First-principles data

| Crystal | Symmetry | Functional | Remark | Result |
|---|---|---|---|---|
| Zr3AlC | #221 | PET-MAD-S 1.6 (machine-learned potential) | - | Hill shear modulus 84.72 GPa; polycrystalline Young's modulus (Hill) 208.4 GPa; elastic constant C11 273.4 GPa; elastic constant C12 56.11 GPa; elastic constant C44 71.68 GPa; Poisson's ratio (Voigt–Reuss–Hill average) 0.230 |
| Sc4IrCoNi2 | #166 | MACE-MPA-0 (machine-learned potential) | - | Hill shear modulus 51.13 GPa; polycrystalline Young's modulus (Hill) 135.2 GPa; elastic constant C11 193.3 GPa; elastic constant C12 93.74 GPa; elastic constant C13 94.06 GPa; elastic constant C33 191.5 GPa |
| Ba2RhVO6 | #225 | DFT (r2SCAN) | - | Hill shear modulus 94.40 GPa; polycrystalline Young's modulus (Hill) 240.9 GPa; elastic constant C11 289.7 GPa; elastic constant C12 124.2 GPa; elastic constant C44 103.1 GPa |
| Sn6Si3C | #160 | PET-MAD-S 1.6 (machine-learned potential) | - | Hill shear modulus 25.52 GPa; polycrystalline Young's modulus (Hill) 66.66 GPa; elastic constant C11 89.77 GPa; elastic constant C12 39.46 GPa; elastic constant C13 35.71 GPa; elastic constant C33 116.9 GPa |
| K2CaGe2S4 | #12 | DFT-PBEsol | - | Hill shear modulus 14.52 GPa; polycrystalline Young's modulus (Hill) 37.36 GPa; maximum zone-centre vibrational frequency of the computational cell 330.8 cm^-1; Poisson's ratio (Voigt–Reuss–Hill average) 0.287; polycrystalline longitudinal sound velocity 4.024 km/s; transverse acoustic velocity v_T in polycrystalline form 2.201 km/s |
| FeRuIr6 | #65 | MACE-MPA-0 (machine-learned potential) | not the ground state | Hill shear modulus 214.5 GPa; polycrystalline Young's modulus (Hill) 539.2 GPa; maximum zone-centre vibrational frequency of the computational cell 193.3 cm^-1; excess enthalpy over a mechanical mixture of I4/mmm RuIr3 and I4/mmm FeIr3 1.595 meV/atom; Poisson's ratio (Voigt–Reuss–Hill average) 0.257; polycrystalline longitudinal sound velocity 5.845 km/s |